Simulation summary

Within DFT-HSE06, Ra3IBr5 (space group Imm2, No. 44) is found to have a theoretical least direct gap of 5.03 eV.
Tl4PbO3 (space group R-3m, No. 166) was studied in DFT-HSE06, where its theoretical band gap equals 0.8 eV.